DFT results

r2SCAN meta-GGA run on MgZn2CrN4 in Pmn21, at 600 K finished: lattice thermal conductivity = 11 W/(m K), isotopically pure lattice thermal conductivity = 11 W/(m K), lattice thermal conductivity in 100 nm grains = 5.7 W/(m K), lattice thermal diffusivity = 3.3 mm²/s, isochoric heat capacity = 3.27 MJ/(m³ K), heat capacity weighted anharmonic linewidth percent of frequency = 2.7
r2SCAN+rVV10 run on Ag2FeSnSe4 in No. 31, calculated at 300 K finished: lattice thermal conductivity (a) = 0.89 W/(m K), lattice thermal conductivity (b) = 0.57 W/(m K), lattice thermal conductivity (c) = 0.74 W/(m K)